DFT results

With r2SCAN+rVV10, we obtain for Gd2TeSe2 [Immm, no. 71] a selenium electric field gradient (Vzz) of 0.83 ×10²¹ V/m² and an electric field gradient asymmetry η at the selenium nucleus of 0.94.
With r²SCAN, we obtain for Ta3RuAl2C [Fd-3m, no. 227] a tantalum electric field gradient (Vzz) of -18.1 ×10²¹ V/m², an electric field gradient asymmetry η at the tantalum nucleus of 0.68, a magnitude of CQ(Ta) of 1389 MHz, a highest nuclear quadrupole resonance frequency of tantalum of 283 MHz, a ruthenium electric field gradient (Vzz) of -3.75 ×10²¹ V/m² and an electric field gradient asymmetry η at the ruthenium nucleus of 0.00.